First-principles data

Compound & Space group & System & Functional & Result \\
\hline
(100)-oriented NbWB surface & Cmcm & 4.9 Å film & DFT-PBEsol & density of states within about 0.2 eV of the Fermi energy 0.862 states/eV per atom \\
Ru & Fm-3m & +1% biaxial strain in the (111) plane & DFT-PBEsol & density of states within about 0.2 eV of the Fermi energy 1.075 states/eV per atom; average electron speed at the Fermi level 6.793 10⁵ m/s; strain-induced change in total energy 5.707 meV per atom; mean biaxial stress (tension positive) 7.145 GPa \\